* TaZn2In (P4/mmm): r²SCAN 5d-projected electron count per Ta site in the occupied bands 4.8, occupied Ta 5d band centre relative to EF -2.35 eV, 3d-projected electron count per Zn site in the occupied bands 9.9, occupied Zn 3d band centre relative to EF -7.83 eV, 5s-projected electron count per In site in the occupied bands 1.3, occupied In 5s band centre relative to EF -7.02 eV
* NaAlTe2 (I4/mcm, No. 140), element: Na: r2SCAN+rVV10, harmonic single-axis r.m.s. atomic displacement √⟨u²⟩ of Na at T = 298 K (r2SCAN meta-GGA) 0.228 Å
* NdBiO4 (P2/c, No. 13): HSE (remark: 4f levels left out) calculated smallest direct gap 2.24 eV, bandgap calculated with spin–orbit coupling (SOC) 2.19 eV, calculated direct band gap with SOC 2.26 eV
* orthorhombic CdP2, hydrogen at an interstitial site (H_i), in the growth that favours it most: r2SCAN with HSE06 band edges E_form (EF at midgap) 1.46 eV
* Ca3BN3 (P4/mmm, No. 123), vacancy on the calcium sublattice (VCa), site 2h at 0.5 0.5 0.28, in the growth that favours it most: r2SCAN with HSE06 band edges E_form (EF at midgap) 2.05 eV
* matlockite-type PbBrF(001)/cubic ScPdSb(100): r2SCAN+rVV10 work of interfacial separation 0.428 J m⁻², shortest film–substrate distance 2.68 Å, interfacial dipole energy 0.230 eV
* ordered MgS0.8Se0.2 (I4/mmm, No. 139): HSE calculated minimum vertical band gap 3.665 eV
* In3Al3N5As (Cm, No. 8): GGA-PBEsol calculated bandgap energy 0.00 eV
* K3Cu3P2 (R-3m, No. 166): r²SCAN mean force-constant self-term for K 32 N/m, mean force-constant self-term for Cu 90 N/m, mean force-constant self-term for P 141 N/m
* V6NiGa (Pm-3, No. 200): r²SCAN 4p-projected electron count per Ga site in the occupied bands 2.7, occupied Ga 4p band centre relative to EF -3.14 eV
* Ba2RuO5 (P4/mmm, No. 123): r²SCAN ⟨μ_spin(Ru)⟩ including induced moments 1.86 Bohr magnetons
* ordered MgBr0.5Cl1.5 (R-3m, No. 166), magnesium self-interstitial (Mg_i), in the growth that favours it most: r2SCAN+rVV10 with HSE06 band edges (remark: further charges may be stable) formation energy at the VBM for charge state +2 -6.75 eV, formation energy at the VBM for charge state +1 -1.72 eV, formation energy at the VBM for charge state 0 4.04 eV